Simulation summary

* Ca2AgAu4Zn3 [P-4m2]: r²SCAN density of electronic states at εF 0.34 per eV per atom
* Re(0001) on LaGaO3(120) (orthorhombic perovskite structure): r2SCAN+rVV10 with HSE06 band edges (remark: the interface didn't stay intact) electron barrier height 2.25 eV
* Sn5Ge10C [P3m1]: MACE-MPA-0 (machine-learned potential) E_f 0.25 eV/atom
* tetragonal Ti2RuZn [P4/mmm]: r²SCAN average Ti Bader charge 1.32 e, average Ru Bader charge -1.64 e, average Zn Bader charge -1.00 e
* orthorhombic Y3Ni2Ga7 [Cmmm]: r²SCAN product of resistivity and electron mean free path along the least favourable axis 38.0 ×10⁻¹⁶ Ω m²
* orthorhombic MgVO3 [Cmcm], V 2p3/2: HSE binding energy relative to the valence band maximum 513.77 eV
* YCu3O2(SeO3)2Cl [Pmmn]: r²SCAN modulus of rigidity 35.4 GPa, modulus of elasticity 94.3 GPa, ν 0.33, density 4.80 g cm⁻³, bulk modulus (K) 93.8 GPa, elastic anisotropy index Aᵁ 0.11
* orthorhombic Sc2PdZn5 [Cmcm]: r²SCAN interband imaginary permittivity ε″ at 0.5 eV 93, interband imaginary permittivity ε″ at 0.75 eV 54, interband imaginary permittivity ε″ at 1 eV 43, interband imaginary permittivity ε″ at 1.25 eV 35, interband imaginary permittivity ε″ at 1.5 eV 25, interband imaginary permittivity ε″ at 2 eV 15
* monoclinic CdSiAsP [Cc], Nb_Si: r2SCAN with HSE06 band edges donor level (0/1+) above Ev 0.59 eV, donor level (0/1+) below Ec 1.23 eV, acceptor level (1-/0) above Ev 1.33 eV, acceptor level (1-/0) below Ec 0.49 eV
* tetragonal La5InS8 [I-4]: r²SCAN mean force-constant self-term for La 108 N/m, mean force-constant self-term for In 34 N/m, mean force-constant self-term for S 81 N/m
* Hf-terminated SrHfO3 (010) with a Zn (0001) overlayer: r2SCAN+rVV10 interfacial distance 2.50 angstrom
* tetragonal ordered Mg0.25Cd0.25Hg0.25Zn0.25S [I-4]: SOGGA E_f -0.71 eV/atom
* cubic NiAlCr4S8 [F-43m]: r²SCAN largest spin magnetic moment in an atom-centered sphere 2.70 μ_B
* tetragonal Na2La2BiCl5 [I4/mmm]: r2SCAN+D3(BJ) density 3.429 g cm⁻³, mean nearest-neighbour (NN) spacing 2.893 angstrom, lattice parameter a 6.194 angstrom, c-axis length 17.93 angstrom, mean bond length between the Bi site and its 6 nearest neighbours 3.137 angstrom
* K2WCl4F2 [C2/m]: r2SCAN+U+rVV10 shifted to the HSE06 gap static refractive index n(0) 1.80, electronic contribution to the dielectric constant 3.25, optical constant n at 589 nm 1.84, birefringence in the long-wavelength limit 0.157, birefringence Δn at 589 nm 0.189, direct absorption edge (α = 1 μm⁻¹) 3.35 eV
* trigonal MgWMoN4H2 [P3m1]: r2SCAN+rVV10 net magnetic moment μ 0.00 μ_B/atom